Simulation summary

HISS gives AlNbW$_2$ (P4$_2$/mmc) (remark: doubtful) a D(E) averaged from about 0.2 eV below to about 0.2 eV above E$_F$ of 0.271 states/eV per atom.